Simulation summary

Within GGA-PBEsol, cubic ordered Cs0.25Na0.75I (Pm-3m) (remark: doubtful: the cell and its end members may not have kept one structure) is found to have a NaI–CsI mixing energy (Fm-3m endmembers as reference) of 108.4 meV per atom.